Calculated properties

When Ga2Sc2AlN5 (R3m) (at 6 GPa) is calculated with PBEsol, the lowest optical phonon at the zone centre (negative if imaginary) is 108.3 cm⁻¹, the mean electronic relative permittivity is 8.993 and the long-wavelength refractive index (mean over directions) is 2.999.

When Y4Se3S (Cmmm) is calculated with r²SCAN, the resistivity times mean free path along worst axis is 33.1 ×10⁻¹⁶ Ω m².

When electrons in the conduction band of triclinic CaSi2O5 is calculated with HSE06 + spin-orbit coupling, the Seebeck coefficient at 900 K (doping 1e+18 per cm³) is -536 μV/K, the Seebeck coefficient at 900 K (doping 1e+19 per cm³) is -339 μV/K and the Seebeck coefficient at 900 K (doping 1e+20 per cm³) is -157 μV/K.

We ran HSE06 on double perovskite La2MgRhO6 and found that its sizes of the largest moments within atomic spheres (Rh) is 0.57 μB.